| Formula | Symmetry | Theory | Remark | Surface energy per unit area [J/m^2] |
|---|---|---|---|---|
| BaB6(111) slab | Pm-3m | r²SCAN+rVV10 | - | 2.16 |
| Li3AcAs2(01-11) slab | P-3m1 | r2SCAN | may be polar | 0.71 |